crystal, symmetry, functional, remark, result
Cu2 Gd1 O2 Pr1 Se2, "P4mm, no. 99", r2SCAN meta-GGA, -, unit cell volume 138.2 Å³; number of atoms in the cell 8
S2 Se2 Ta1 V1, "P3m1, no. 156", PBE+D3(BJ), -, unit cell volume 114.5 Å³; number of formula units Z 1
Rh1 V4, "I4/m, no. 87", DFT (PBEsol), -, unit cell volume 129.2 Å³; number of formula units Z 2
BiSeBr (bismuth selenobromide), "Pmn2_1, no. 31", r²SCAN+D4, -, unit cell volume 186.6 Å³; number of formula units Z 2
Ag4 In1 Pd1 Zn4, "P4mm, no. 99", r2SCAN meta-GGA, -, unit cell volume 160.1 Å³; number of atoms in the cell 10
In3 Ir2 Mg3 Ru1, "P-62m, no. 189", HSE06 hybrid DFT, -, unit cell volume 157.1 Å³; number of atoms in the cell 9
Nb2 Pt1 Te6, "P-31m, no. 162", vdW-DF-cx, -, unit cell volume 240.4 Å³; number of atoms in the cell 9
Hf1 Nb2 P4 W1, "Pmm2, no. 25", optB86b-vdW, -, unit cell volume (Z = 1) 127.6 Å³
α-vanadyl sulfate, "P4/n, no. 85", r²SCAN+U+rVV10, -, unit cell volume (Z = 2) 153.7 Å³
Br3 Cl3 Cs2 Ga2, "Fmm2, no. 42", DFT (PBEsol), -, unit cell volume (40 atoms) 1204 Å³; volume per atom 30.10 Å³
RuIrTeO6, P42nm, r²SCAN+rVV10, -, unit cell volume 203.2 Å³; number of formula units Z 2
Ge1 Mo1 O6 Ti1, "P-42_1m, no. 113", HSE06 hybrid DFT, -, unit cell volume (18 atoms) 185.0 Å³
Ag1 Ca1 P1, "F-43m, no. 216", DFT (PBEsol), -, unit cell volume 253.7 Å³; number of formula units Z 4
IrB (iridium monoboride), "P-6m2, no. 187", r2SCAN meta-GGA, -, unit cell volume 21.52 Å³; number of formula units Z 1
Al1 Te1 Tm2, "Cmcm, no. 63", r2SCAN meta-GGA, -, unit cell volume (16 atoms) 414.2 Å³; volume per atom 25.89 Å³
CoPt3, Pm-3m, r²SCAN0, -, unit cell volume 58.36 Å³; number of formula units Z 1
In2 Li1 Pd1, "Fm-3m, no. 225", DFT (PBEsol), -, unit cell volume (Z = 4) 276.4 Å³
CoPtCu, Imm2, EAM (force field), -, unit cell volume 72.85 Å³; number of atoms in the cell 6
Al2 Ba1 Ga1 Mg1, "F222, no. 22", HSEsol, -, unit cell volume (20 atoms) 481.3 Å³; volume per atom 24.07 Å³
Ca3VO4, P2/c, DFT (PBEsol), -, unit cell volume 195.5 Å³; number of formula units Z 2; volume per atom 12.22 Å³
Rb1 Se2 Tb1, "R-3m, no. 166", B3LYP, -, unit cell volume (hexagonal axes) 387.5 Å³; number of atoms in the cell 12
Cl6 Mg1 Sb1 Tl1, "P312, no. 149", DFT-LDA, doubtful: it relaxed to a cell whose proportions differ from the given one's by over 8%, unit cell volume (9 atoms) 250.3 Å³; volume per atom 27.81 Å³
Ag1 Mg1 Pt3 Si1, "R3m, no. 160", HSE06 hybrid DFT, -, unit cell volume (hexagonal axes) 287.7 Å³; number of formula units Z 3; volume per atom 15.98 Å³
ThSbS, P4/nmm, AM05, -, unit cell volume (6 atoms) 144.6 Å³; volume per atom 24.10 Å³